First-principles data

r2SCAN with spin–orbit coupling predicts that In3AsP2 (Cc, no. 9) (remark: The undoped crystal's own electrons and holes change the coefficient by 10 μV/K or more up to 10¹⁸ per cm³ at 900 K, and the second set's often at heavier doping and lower temperature too. Those values hang on the gap, and on giving electrons and holes the same relaxation time. r2SCAN usually makes a gap too narrow. HSE06 gives these bands a gap of 1.02 eV) has a S (undoped, 600 K) of -446 uV/K and a S (undoped, 900 K) of -277 uV/K.

r2SCAN with spin–orbit coupling predicts that the beryllium arsenide BeAs2 (P21/c, no. 14) (remark: The undoped crystal's own electrons and holes change the coefficient by 10 μV/K or more up to 10¹⁸ per cm³ at 900 K, and the second set's often at heavier doping and lower temperature too. Those values hang on the gap, and on giving electrons and holes the same relaxation time. r2SCAN usually makes a gap too narrow. HSE06 gives these bands a gap of 1.40 eV) has a S (undoped, 600 K) of 67 uV/K and a S (undoped, 900 K) of 23 uV/K.

r2SCAN with spin–orbit coupling predicts that delafossite CuTaN2 (R-3m) (remark: The undoped crystal's own electrons and holes change the coefficient by 10 μV/K or more up to 10¹⁸ per cm³ at 600 K and up to 10¹⁹ at 900 K, and the second set's often at heavier doping and lower temperature too. Those values hang on the gap, and on giving electrons and holes the same relaxation time. r2SCAN usually makes a gap too narrow. HSE06 gives these bands a gap of 1.45 eV) has an undoped a-axis Seebeck coefficient at 600 K of -47 uV/K, an undoped a-axis Seebeck coefficient at 900 K of -105 uV/K, an undoped thermopower at 600 K with ∇T along c of -108 uV/K and an undoped thermopower at 900 K with ∇T along c of -74 uV/K.

HSE06 with spin–orbit coupling gives ReO3-type tungstia a S (undoped, 900 K) of -651 uV/K.

r2SCAN with spin–orbit coupling predicts that BaAgSeF (P4/nmm, no. 129) has a S (undoped, 900 K) of -482 uV/K.

r2SCAN with spin–orbit coupling predicts that the yttrium copper tin sulfide Y3CuSnS7 (P63, no. 173) has a S (undoped, 900 K) of -741 uV/K.

r2SCAN with spin–orbit coupling predicts that Cu2HgSiTe3S (Cm, no. 8) (remark: The undoped crystal's own electrons and holes change the coefficient by 10 μV/K or more up to 10¹⁸ per cm³ at 300 K, up to 10¹⁹ at 600 K and up to 10²⁰ at 900 K, and the second set's often at heavier doping and lower temperature too. Those values, of which some even have their sign reversed, hang on the gap, and on giving electrons and holes the same relaxation time. r2SCAN usually makes a gap too narrow. HSE06 gives these bands a gap of 0.70 eV) has a zero-doping Seebeck coefficient at 300 K in the third most conductive principal direction of -212 uV/K, a zero-doping Seebeck coefficient at 600 K in the third most conductive principal direction of -108 uV/K and a zero-doping Seebeck coefficient at 900 K in the third most conductive principal direction of -64 uV/K.

r2SCAN with spin–orbit coupling predicts that orthorhombic Bi2Se3 (Pnma) (remark: The undoped crystal's own electrons and holes change the coefficient by 10 μV/K or more up to 10¹⁸ per cm³ at 600 K and up to 10¹⁹ at 900 K, and the second set's often at heavier doping and lower temperature too. Those values, of which some even have their sign reversed, hang on the gap, and on giving electrons and holes the same relaxation time. r2SCAN usually makes a gap too narrow. HSE06 gives these bands a gap of 0.99 eV) has an undoped a-axis Seebeck coefficient at 600 K of -505 uV/K, an undoped a-axis Seebeck coefficient at 900 K of -318 uV/K, an undoped b-axis Seebeck coefficient at 600 K of -208 uV/K, an undoped b-axis Seebeck coefficient at 900 K of -160 uV/K, an undoped thermopower at 600 K with ∇T along c of -205 uV/K and an undoped thermopower at 900 K with ∇T along c of -140 uV/K.

HSE06 with spin–orbit coupling predicts that the lithium barium cadmium germanide Li2BaCd2Ge2 (R-3m, no. 166) has an undoped thermopower at 300 K with ∇T along c of -37 uV/K, an undoped thermopower at 600 K with ∇T along c of -67 uV/K and an undoped thermopower at 900 K with ∇T along c of -85 uV/K.

r2SCAN with spin–orbit coupling predicts that BaSrAg2S2F2 (P4mm, no. 99) has a S (undoped, 900 K) of -508 uV/K.

r2SCAN with spin–orbit coupling gives chalcopyrite CdSiSb2 (remark: The undoped crystal's own electrons and holes change the coefficient by 10 μV/K or more up to 10¹⁹ per cm³ at 900 K, and the second set's often at heavier doping and lower temperature too. Those values hang on the gap, and on giving electrons and holes the same relaxation time. r2SCAN usually makes a gap too narrow. HSE06 gives these bands a gap of 0.84 eV) an undoped a-axis Seebeck coefficient at 300 K of -599 uV/K, an undoped a-axis Seebeck coefficient at 600 K of -270 uV/K, an undoped a-axis Seebeck coefficient at 900 K of -180 uV/K, an undoped thermopower at 300 K with ∇T along c of -371 uV/K, an undoped thermopower at 600 K with ∇T along c of -213 uV/K and an undoped thermopower at 900 K with ∇T along c of -149 uV/K.

r2SCAN with spin–orbit coupling predicts that B2 argentous fluoride (remark: The undoped crystal's own electrons and holes change the coefficient by 10 μV/K or more up to 10²¹ per cm³ at 300 K, up to 10²¹ at 600 K and up to 10²¹ at 900 K, and the second set's often at heavier doping and lower temperature too. Those values, of which some even have their sign reversed, hang on the overlap, and on giving electrons and holes the same relaxation time. r2SCAN can close a real gap. HSE06 gives these bands a gap of 1.18 eV) has a S (undoped, 300 K) of -23 uV/K, a S (undoped, 600 K) of -34 uV/K and a S (undoped, 900 K) of -39 uV/K.

r2SCAN with spin–orbit coupling gives SbAsSe3 (P21/m, no. 11) (remark: The undoped crystal's own electrons and holes change the coefficient by 10 μV/K or more up to 10¹⁹ per cm³ at 600 K and up to 10²⁰ at 900 K, and the second set's often at heavier doping and lower temperature too. Those values, of which some even have their sign reversed, hang on the gap, and on giving electrons and holes the same relaxation time. r2SCAN usually makes a gap too narrow. HSE06 gives these bands a gap of 0.54 eV) a S (undoped, 300 K) of -134 uV/K, a S (undoped, 600 K) of -62 uV/K and a S (undoped, 900 K) of -46 uV/K.

HSE06 with spin–orbit coupling gives the yttrium gold telluride YAuTe2 (Amm2, no. 38) an undoped thermopower at 300 K with ∇T along c of 2 uV/K, an undoped thermopower at 600 K with ∇T along c of 10 uV/K and an undoped thermopower at 900 K with ∇T along c of 45 uV/K.

r2SCAN with spin–orbit coupling gives TaPtS5 (Cmcm) (remark: The undoped crystal's own electrons and holes change the coefficient by 10 μV/K or more up to 10²⁰ per cm³ at 300 K, up to 10²¹ at 600 K and up to 10²¹ at 900 K, and the second set's often at heavier doping and lower temperature too. Those values hang on the overlap, and on giving electrons and holes the same relaxation time. r2SCAN can close a real gap. HSE06 gives these bands no gap) an undoped a-axis Seebeck coefficient at 300 K of 1 uV/K, an undoped b-axis Seebeck coefficient at 300 K of 83 uV/K, an undoped b-axis Seebeck coefficient at 600 K of 125 uV/K and an undoped b-axis Seebeck coefficient at 900 K of 142 uV/K.

HSE06 with spin–orbit coupling gives AgAsS (Pnma, no. 62) a S (undoped, 600 K) of -102 uV/K and a S (undoped, 900 K) of -108 uV/K.

r2SCAN with spin–orbit coupling predicts that the calcium indium arsenide Ca3In2As4 (Pnnm, no. 58) (remark: The undoped crystal's own electrons and holes change the coefficient by 10 μV/K or more up to 10¹⁸ per cm³ at 900 K, and the second set's often at heavier doping and lower temperature too. Those values hang on the gap, and on giving electrons and holes the same relaxation time. r2SCAN usually makes a gap too narrow. HSE06 gives these bands a gap of 0.82 eV) has an undoped thermopower at 300 K with ∇T along c of -836 uV/K, an undoped thermopower at 600 K with ∇T along c of -497 uV/K and an undoped thermopower at 900 K with ∇T along c of -398 uV/K.

r2SCAN with spin–orbit coupling predicts that the yttrium silver sulfide YAg3S3 (R-3, no. 148) has an undoped a-axis Seebeck coefficient at 900 K of 138 uV/K and an undoped thermopower at 900 K with ∇T along c of -639 uV/K.

HSE06 with spin–orbit coupling gives the lanthanum indium sulfide LaInS3 (Pnma, no. 62) a S (undoped, 900 K) of -376 uV/K.

r2SCAN with spin–orbit coupling gives Zn2Sn2Sb3P (C2, no. 5) (remark: The undoped crystal's own electrons and holes change the coefficient by 10 μV/K or more up to 10¹⁹ per cm³ at 600 K and up to 10¹⁹ at 900 K, and the second set's often at heavier doping and lower temperature too. Those values, of which some even have their sign reversed, hang on the gap, and on giving electrons and holes the same relaxation time. r2SCAN usually makes a gap too narrow. HSE06 gives these bands a gap of 0.55 eV) a zero-doping Seebeck coefficient at 300 K in the third most conductive principal direction of -354 uV/K, a zero-doping Seebeck coefficient at 600 K in the third most conductive principal direction of -203 uV/K and a zero-doping Seebeck coefficient at 900 K in the third most conductive principal direction of -146 uV/K.

r2SCAN with spin–orbit coupling gives K3SbSe4 (R3c) a S (undoped, 900 K) of -268 uV/K.

r2SCAN with spin–orbit coupling predicts that the indium selenide In6Se7 (P21/m, no. 11) (remark: The undoped crystal's own electrons and holes change the coefficient by 10 μV/K or more up to 10¹⁹ per cm³ at 300 K, up to 10¹⁹ at 600 K and up to 10²⁰ at 900 K, and the second set's often at heavier doping and lower temperature too. Those values, of which some even have their sign reversed, hang on the gap, and on giving electrons and holes the same relaxation time. r2SCAN usually makes a gap too narrow. HSE06 gives these bands a gap of 0.30 eV) has a zero-doping Seebeck coefficient at 300 K in the third most conductive principal direction of -85 uV/K, a zero-doping Seebeck coefficient at 600 K in the third most conductive principal direction of -120 uV/K and a zero-doping Seebeck coefficient at 900 K in the third most conductive principal direction of -164 uV/K.

r2SCAN with spin–orbit coupling predicts that Sb2Te2S (R-3m) (remark: The undoped crystal's own electrons and holes change the coefficient by 10 μV/K or more up to 10¹⁸ per cm³ at 300 K, up to 10¹⁹ at 600 K and up to 10¹⁹ at 900 K, and the second set's often at heavier doping and lower temperature too. Those values hang on the gap, and on giving electrons and holes the same relaxation time. r2SCAN usually makes a gap too narrow. HSE06 gives these bands a gap of 0.15 eV) has an undoped a-axis Seebeck coefficient at 600 K of -54 uV/K, an undoped a-axis Seebeck coefficient at 900 K of -34 uV/K, an undoped thermopower at 600 K with ∇T along c of 159 uV/K and an undoped thermopower at 900 K with ∇T along c of 212 uV/K.

r2SCAN with spin–orbit coupling predicts that silicon ditelluride (SiTe2) (P21/c, no. 14) (remark: The undoped crystal's own electrons and holes change the coefficient by 10 μV/K or more up to 10¹⁸ per cm³ at 900 K, and the second set's often at heavier doping and lower temperature too. Those values hang on the gap, and on giving electrons and holes the same relaxation time. r2SCAN usually makes a gap too narrow. HSE06 gives these bands a gap of 1.17 eV) has a S (undoped, 600 K) of -155 uV/K and a S (undoped, 900 K) of -161 uV/K.